First-principles data

[r²SCAN + spin-orbit coupling] In2V2O7 [Cm]: MAE per unit volume = 0.0030 MJ/m³, MCA energy = 0.0014 meV per magnetic atom, spin magnetisation = 0.16 T
[r²SCAN + spin-orbit coupling] Sc2CrAuC [P4/mmm]: MAE per unit volume = -11.5 MJ/m³, MCA energy = -5.8 meV per magnetic atom, spin magnetisation = 0.35 T